DFT results

According to PET-OMat-S (machine-learned potential), CuGeAsSe (R3m) has a unit cell volume (hexagonal axes) of 271.3 Å³, a number of formula units Z of 3 and a volume per atom of 22.61 Å³.

According to DFT-r2SCAN, Ba<sub>4</sub>Sb<sub>2</sub>O (I4mm) has a unit cell volume (Z = 2) of 513.8 Å³ and a volume per atom of 36.70 Å³.

According to r2SCAN0, beryllium fluoride (C2/c) has a unit cell volume (36 atoms) of 388.1 Å³.

At the PET-MAD-S 1.6 (machine-learned potential) level, AlIn<sub>5</sub>As<sub>6</sub> (P3m1) shows a unit cell volume of 329.5 Å³ and a number of formula units Z of 1.